Simulation summary

r2SCAN+rVV10 run on C8H2I3NO4Pb (P31) finished: number of electrons in occupied 2p states per O atom = 4.7, occupied O 2p band centre relative to the VBM = -4.03 eV, number of electrons in occupied 2p states per N atom = 4.0, occupied N 2p band centre relative to the VBM = -5.86 eV, number of electrons in occupied 1s states per H atom = 0.5, occupied H 1s band centre relative to the VBM = -7.67 eV
r2SCAN meta-GGA run on Zn2Ti2SnO7 (Cmcm) finished: number of electrons in occupied 5p states per Sn atom = 1.0, occupied Sn 5p band centre relative to the VBM = -3.73 eV, number of electrons in occupied 2p states per O atom = 5.0, occupied O 2p band centre relative to the VBM = -3.46 eV
r2SCAN meta-GGA run on SrGeOS (Pbcm) finished: number of electrons in occupied 3p states per S atom = 5.1, occupied S 3p band centre relative to the VBM = -1.59 eV
r2SCAN meta-GGA run on CsNa2VO4 (I-42m) finished: number of electrons in occupied 5p states per Cs atom = 5.9, occupied Cs 5p band centre relative to the VBM = -6.36 eV, number of electrons in occupied 3d states per V atom = 3.0, occupied V 3d band centre relative to the VBM = -2.53 eV, number of electrons in occupied 2p states per O atom = 5.0, occupied O 2p band centre relative to the VBM = -1.49 eV
r2SCAN+rVV10 run on alpha-PbO (P4/nmm) finished: number of electrons in occupied 6s states per Pb atom = 1.7, occupied Pb 6s band centre relative to the VBM = -6.50 eV, number of electrons in occupied 6p states per Pb atom = 1.2, occupied Pb 6p band centre relative to the VBM = -3.01 eV, number of electrons in occupied 2p states per O atom = 4.9, occupied O 2p band centre relative to the VBM = -2.84 eV
r2SCAN meta-GGA run on AgW3O9F (Cc) finished: number of electrons in occupied 4d states per Ag atom = 9.8, occupied Ag 4d band centre relative to the VBM = -1.14 eV, number of electrons in occupied 5d states per W atom = 3.0, occupied W 5d band centre relative to the VBM = -5.45 eV, number of electrons in occupied 2p states per O atom = 4.8, occupied O 2p band centre relative to the VBM = -3.82 eV
r2SCAN meta-GGA run on Rb2GeB4O9 (P21) finished: number of electrons in occupied 2p states per B atom = 1.1, occupied B 2p band centre relative to the VBM = -5.02 eV, number of electrons in occupied 2p states per O atom = 5.0, occupied O 2p band centre relative to the VBM = -3.03 eV
r2SCAN+rVV10 run on Fr2KTlCl6 (Fm-3m) finished: number of electrons in occupied 3p states per K atom = 6.0, occupied K 3p band centre relative to the VBM = -10.90 eV, number of electrons in occupied 6s states per Tl atom = 1.0, occupied Tl 6s band centre relative to the VBM = -5.54 eV, number of electrons in occupied 6p states per Tl atom = 1.4, number of electrons in occupied 3p states per Cl atom = 5.6
r2SCAN meta-GGA run on YCo6Sn6 (Immm) finished: number of electrons in occupied 5p states per Sn atom = 2.9, occupied Sn 5p band center relative to the Fermi level = -3.92 eV
r2SCAN meta-GGA run on K2Zn(H2P2O7)2·2H2O (P-1) finished: number of electrons in occupied 3p states per K atom = 6.0, occupied K 3p band centre relative to the VBM = -10.80 eV, number of electrons in occupied 3d states per Zn atom = 10, occupied Zn 3d band centre relative to the VBM = -3.05 eV, number of electrons in occupied 1s states per H atom = 0.4, occupied H 1s band centre relative to the VBM = -6.89 eV
r2SCAN+rVV10 run on C5H6N2O4 (C2/c) finished: number of electrons in occupied 2p states per C atom = 2.9, occupied C 2p band centre relative to the VBM = -3.54 eV, number of electrons in occupied 1s states per H atom = 0.7, occupied H 1s band centre relative to the VBM = -5.01 eV, number of electrons in occupied 2p states per O atom = 4.4, occupied O 2p band centre relative to the VBM = -2.54 eV
r2SCAN meta-GGA run on Mg6Pd5Cu (Immm) finished: number of electrons in occupied 4d states per Pd atom = 9.7, occupied Pd 4d band center relative to the Fermi level = -3.22 eV, number of electrons in occupied 3d states per Cu atom = 9.9, occupied Cu 3d band center relative to the Fermi level = -3.08 eV
r2SCAN meta-GGA run on BaCu2Sn2 (I4/mmm) finished: number of electrons in occupied 5p states per Sn atom = 3.4, occupied Sn 5p band center relative to the Fermi level = -2.38 eV
r2SCAN meta-GGA run on M'-YTaO4 (P2/c) finished: number of electrons in occupied 4d states per Y atom = 1.1, occupied Y 4d band centre relative to the VBM = -2.77 eV, number of electrons in occupied 5d states per Ta atom = 2.3, occupied Ta 5d band centre relative to the VBM = -3.48 eV, number of electrons in occupied 2p states per O atom = 4.9, occupied O 2p band centre relative to the VBM = -2.13 eV
r2SCAN meta-GGA run on Ag4ZnGa (Pmm2) finished: number of electrons in occupied 4d states per Ag atom = 9.8, occupied Ag 4d band center relative to the Fermi level = -5.12 eV, number of electrons in occupied 3d states per Zn atom = 10, occupied Zn 3d band center relative to the Fermi level = -7.68 eV, number of electrons in occupied 4s states per Ga atom = 1.4, occupied Ga 4s band center relative to the Fermi level = -6.38 eV
r2SCAN meta-GGA run on LaNi2Al2 (Fddd) finished: number of electrons in occupied 3p states per Al atom = 2.3, occupied Al 3p band center relative to the Fermi level = -2.81 eV